Calculated properties

monoclinic Ba-Ag-In compound Ba3Ag2In3 [C2/m] by DFT (r2SCAN) => Ba 5p electron count per atom (filled states) 6.0, occupied Ba 5p band center relative to the Fermi level -14.18 eV, Ag 4d electron count per atom (filled states) 9.8, occupied Ag 4d band center relative to the Fermi level -5.10 eV, In 5s electron count per atom (filled states) 1.6, occupied In 5s band center relative to the Fermi level -5.15 eV
hexagonal Cs3TeSe [P-6] by r²SCAN+rVV10 => B/G 2.33, speed of longitudinal sound waves 2.30 km s⁻¹, transverse acoustic velocity 1.20 km s⁻¹, average sound speed v_avg 1.34 km s⁻¹, Θ_D 111 K, κ_L,min 0.20 W/m·K
monoclinic iridium silicide Ir4Si5 [P2_1/m] by DFT (r2SCAN) => electronic density of states at the Fermi level N(E_F) 0.14 per eV per atom
rhombohedral gadolinium yttrium oxide Gd3YO6 [R-3] by DFT (r2SCAN) => mean on-site interatomic force constant (IFC) for Gd 235 N/m, mean on-site interatomic force constant (IFC) for Y 258 N/m, mean on-site interatomic force constant (IFC) for O 153 N/m